Simulation summary

Zn3V4(PO4)6 (P-1) was studied in r2SCAN+U, where its energy above the ground-state hull equals 0.0 meV per atom and its mass density equals 3.95 g/cm^3.
In2Se3 (P-3m1) was studied in r2SCAN+rVV10, where its energy above the ground-state hull equals 20 meV per atom, its cohesion energy equals 3.33 eV atom⁻¹ and its mass density equals 5.99 g/cm^3. As measured, In2Se3 (orthorhombic) has a density of 5.67 g/cm³. As measured, In2Se3 (phase not stated) has a cohesive energy of 3.05 eV per atom (heats of formation).
TlLa(SO4)2 (R-3m) was studied in DFT-r2SCAN, where its energy above the ground-state hull equals 6 meV per atom, its cohesion energy equals 4.96 eV atom⁻¹, its mass density equals 5.14 g/cm^3 and its heat of formation with spin-orbit effects included equals -2.060 eV atom⁻¹.
Within r2SCAN+rVV10, RbBiHg2Br8 (P-1) is found to have an energy above the ground-state hull of 47 meV per atom, a cohesion energy of 2.24 eV atom⁻¹, a mass density of 5.34 g/cm^3 and a heat of formation with spin-orbit effects included of -0.814 eV atom⁻¹.
Within DFT-r2SCAN, KFeS2 (C2/c) is found to have an energy above the ground-state hull of 0.0 meV per atom, a cohesion energy of 3.90 eV atom⁻¹ and a mass density of 2.64 g/cm^3. When it is measured, the density is 2.563 g/cm³.
AuScSnTe3 (P21/m) was studied in r2SCAN+rVV10, where its energy above the ground-state hull equals 72 meV per atom, its cohesion energy equals 3.81 eV atom⁻¹, its mass density equals 7.40 g/cm^3 and its heat of formation with spin-orbit effects included equals -0.627 eV atom⁻¹.
Mn2VO4 (P1) was studied in r2SCAN+U, where its energy above the ground-state hull equals 29 meV per atom and its mass density equals 4.70 g/cm^3.
Li3Ca2MoO6 (C2/m) was studied in r2SCAN+U, where its energy above the ground-state hull equals 61 meV per atom and its mass density equals 3.59 g/cm^3.
Within DFT-r2SCAN, Li6NBr2Cl (I4/m) is found to have an energy above the ground-state hull of 27 meV per atom, a cohesion energy of 3.10 eV atom⁻¹ and a mass density of 2.51 g/cm^3.
Cu2MgV2O8 (C2/m) was studied in r2SCAN+U, where its energy above the ground-state hull equals 21 meV per atom and its mass density equals 4.35 g/cm^3.
Within DFT-r2SCAN, CsSr2NpO5 (Immm) is found to have an energy above the ground-state hull of 11 meV per atom, a cohesion energy of 5.53 eV atom⁻¹, a mass density of 6.29 g/cm^3 and a heat of formation with spin-orbit effects included of -3.005 eV atom⁻¹.
Within DFT-r2SCAN, LiTi2(AsO4)3 (R-3c) is found to have an energy above the ground-state hull of 0.0 meV per atom, a cohesion energy of 5.08 eV atom⁻¹ and a mass density of 3.58 g/cm^3.